Calculated properties

With DFT (r2SCAN), we obtain for Ba2CuAl7 intermetallic in P-4m2 a plasma frequency of 3.50 eV, a rms Fermi velocity of 5.48 ×10⁵ m/s, a resistivity times mean free path of 23.4 ×10⁻¹⁶ Ω m², a lowest plasma frequency of 2.63 eV, a highest plasma frequency of 3.86 eV and a resistivity times mean free path along best axis of 19.7 ×10⁻¹⁶ Ω m². Calculations on palladium zinc sulfide (Pd8Zn2S) in Immm with DFT (r2SCAN) yield a plasma frequency of 3.67 eV, a rms Fermi velocity of 4.50 ×10⁵ m/s, a resistivity times mean free path of 17.4 ×10⁻¹⁶ Ω m², a lowest plasma frequency of 3.51 eV, a highest plasma frequency of 3.93 eV and a resistivity times mean free path along best axis of 16.2 ×10⁻¹⁶ Ω m².